Calculated properties

Calculations on trigonal CuZn2Te2I (P3m1, #156) with HSE06 yield a calculated minimum direct band gap of 2.21 eV.
Calculations on P63/mmc CuAlO2(10-10) on P-4m2 Si3Ge(110) [diamond structure (100)] with r²SCAN+rVV10 with HSE06 band edges yield an Ev(CuAlO2) - Ev(Si3Ge) of -1.54 eV and an Ec(CuAlO2) - Ec(Si3Ge) of 1.14 eV.
With r²SCAN+SOC, we obtain for holes in Y3Cu3Sb4 (I-43d) (remark: The undoped crystal's own electrons and holes change the coefficient by 10 μV/K or more up to 10¹⁹ per cm³ at 600 K and up to 10²⁰ at 900 K, and the second set's often at heavier doping and lower temperature too. Those values, of which some even have their sign reversed, hang on the gap, and on giving electrons and holes the same relaxation time. r2SCAN usually makes a gap too narrow. HSE06 gives these bands a gap of 0.51 eV) a largest ratio of power factor to scattering time at 300 K of 9.4 ×10¹⁰ W/(m K² s), a largest ratio of power factor to scattering time at 600 K of 24 ×10¹⁰ W/(m K² s) and a largest ratio of power factor to scattering time at 900 K of 38 ×10¹⁰ W/(m K² s).
With HSE06, we obtain for monoclinic C10H14N2O8P2Zn2 (P21/c, #14) a calculated bandgap of 4.21 eV.
With r²SCAN with HSE06 band edges, we obtain for Li_Cd in orthorhombic Li2CdSiS4 (Pmn21, #31) (at the defect's most favorable μ limit) a defect formation energy at mid-gap of -0.11 eV.
Calculations on Ca3Pd4Bi8 (Pbam) with r²SCAN+rVV10 yield a 4d orbital population per Pd atom (occupied states) of 9.4, a normalized first moment of the occupied Pd 4d projected density of states about EF of -3.21 eV, a 6s orbital population per Bi atom (occupied states) of 1.9, a normalized first moment of the occupied Bi 6s projected density of states about EF of -10.96 eV, a 6p orbital population per Bi atom (occupied states) of 3.5 and a normalized first moment of the occupied Bi 6p projected density of states about EF of -2.81 eV.
With r2SCAN, we obtain for tetragonal Mg4Cu (I4/m, #87) a Bader volume averaged over Mg sites of 13.3 Å3 and a Bader volume averaged over Cu sites of 43.9 Å3.
Calculations on TiSi on Si(110), with segregated W with r²SCAN with HSE06 band edges (remark: this method failed its lab check) yield a Schottky barrier to the conduction band of 0.45 eV and a Schottky barrier to the valence band of 0.67 eV.
Calculations on monoclinic Ge3AsP2 (C2/m, #12) with r²SCAN+SOC (remark: The undoped crystal's own electrons and holes change the coefficient by 10 μV/K or more up to 10¹⁹ per cm³ at 900 K, and the second set's often at heavier doping and lower temperature too. Those values hang on the gap, and on giving electrons and holes the same relaxation time. r2SCAN usually makes a gap too narrow. HSE06 gives these bands a gap of 1.07 eV) yield an intrinsic conductivity per unit relaxation time (σ/τ) along the best-conducting principal axis at T = 600 K of 0.0085 ×10¹⁸ per Ω m s, an intrinsic conductivity per unit relaxation time (σ/τ) along the best-conducting principal axis at T = 900 K of 0.18 ×10¹⁸ per Ω m s, a σ/τ (no doping, second principal direction, T = 600 K) of 0.0049 ×10¹⁸ per Ω m s, a σ/τ (no doping, second principal direction, T = 900 K) of 0.12 ×10¹⁸ per Ω m s, a smallest eigenvalue of the σ/τ tensor at zero doping and 600 K of 0.0039 ×10¹⁸ per Ω m s and a smallest eigenvalue of the σ/τ tensor at zero doping and 900 K of 0.071 ×10¹⁸ per Ω m s.
With r2SCAN, we obtain for tetragonal CrNiRh6 (P4/mmm, #123) a relative change in magnetic moment per unit volumetric strain, (dM/M)/(dV/V) of 2.23 and a bulk modulus of 241 GPa.
Calculations on a (11-20) slab of rhombohedral Ca2RhAl (R3m, #160) (4.2 Å thick film) with PET-OMAD-S (machine-learned potential) yield a surface energy per unit area of 0.76 J/m².
Calculations on orthorhombic Cs2EuCl5 (Pnma, #62) with r²SCAN+rVV10 yield a valence band edge splitting ΔEv between spin channels of 0.29 eV and an onset of opposite-spin states above the bottom of the conduction band of 4.00 eV.
With revPBE, we obtain for α-CoI2 (P-3m1) (remark: it relaxed far from the starting structure) a calculated minimum direct band gap of 0.26 eV.
With r²SCAN+SOC, we obtain for trigonal BaMg5Sb4 (P-3m1, #164) (remark: The undoped crystal's own electrons and holes change the coefficient by 10 μV/K or more up to 10¹⁸ per cm³ at 600 K and up to 10¹⁹ at 900 K, and the second set's often at heavier doping and lower temperature too. Those values, of which some even have their sign reversed, hang on the gap, and on giving electrons and holes the same relaxation time. r2SCAN usually makes a gap too narrow. HSE06 gives these bands a gap of 0.65 eV) a Seebeck tensor component Saa at 300 K without doping of -602 μV K⁻¹, a Seebeck tensor component Saa at 600 K without doping of -388 μV K⁻¹, a Seebeck tensor component Saa at 900 K without doping of -300 μV K⁻¹, an intrinsic Seebeck coefficient along the c axis at 300 K of 664 μV K⁻¹, an intrinsic Seebeck coefficient along the c axis at 600 K of 282 μV K⁻¹ and an intrinsic Seebeck coefficient along the c axis at 900 K of 144 μV K⁻¹.
Calculations on orthorhombic Ti4CoNi3 (Pmma, #51) with r2SCAN yield a Ti 3d PDOS at EF (states/eV/Ti atom) of 1.10, a Co 3d PDOS at EF (states/eV/Co atom) of 0.28 and a Ni 3d PDOS at EF (states/eV/Ni atom) of 0.58.
With r2SCAN, we obtain for tetragonal Mg30CdZnO32 (P4/mmm, #123) (evaluated at temperature T = 300 K) a phononic part of the thermal conductivity of 22 W/m-K, an isotopically pure lattice thermal conductivity of 23 W/m-K, a lattice thermal conductivity at a grain size of 100 nm of 9.7 W/m-K, a lattice component of thermal diffusivity of 6.7 mm²/s, a CV per unit volume of 3.28 MJ/(m³ K) and a heat-capacity-weighted anharmonic linewidth-to-frequency ratio in percent of 0.92.
Calculations on triclinic CaSi2O5 with G₀W₀@r²SCAN yield a calculated smallest direct gap from G0W0 with spin-orbit coupling of 8.54 eV and a calculated minimum direct gap minus fundamental gap from G0W0 with spin-orbit coupling of 0.22 eV.
With r²SCAN+rVV10 shifted to the HSE06 gap, we obtain for tetragonal BeCdSn2As4 (I-42m, #121) a calculated excess of the optical onset over the energy gap of 0.08 eV, a direct absorption onset at α = 10 μm⁻¹ of 1.84 eV, a direct absorption coefficient at 589 nm of 20 per μm and an ideal solar cell efficiency for a 0.5 μm thick absorber with direct absorption only of 20.5 %.
Calculations on Ta2Se(001) deposited on La2O2Te(101) with r²SCAN+rVV10 yield a smallest cross-interface atomic separation of 3.16 angstrom and an interface dipole of 0.932 eV.
With MACE-MPA-0+D3(BJ) (machine-learned potential), we obtain for rhombohedral In3Ga4P6As (R3m, #160) (biaxial ε∥ = -1.5%, (0001) plane) a frequency of the lowest Γ-point optical mode (negative values denote imaginary frequencies) of 31.79 cm^-1.
Calculations on tetragonal HfNi7P2 (I4/mmm, #139) with r2SCAN yield a cell volume per atom of 12.1 A^3/atom.
Calculations on monoclinic BaMgB2O5 (C2, #5) with AK13 (remark: doubtful) yield a directional harmonic mean hole mass ⟨1/mh*⟩⁻¹ of 3.453 m₀.
Calculations on hexagonal Ti6AgSb2 (P-62m, #189) with r2SCAN yield a Drude plasma frequency of 2.38 eV, an RMS Fermi velocity of 2.35 ×10⁵ m/s, a ρλ of 21.6 ×10⁻¹⁶ Ω m², a ħω_p,min of 1.35 eV, a largest principal value of ωp of 3.66 eV and a ρλ product along the best axis of 9.68 ×10⁻¹⁶ Ω m².
With r2SCAN, we obtain for trigonal SrBePH (P3m1, #156) a frequency of the lowest Γ-point optical mode (negative values denote imaginary frequencies) of 190.6 cm^-1.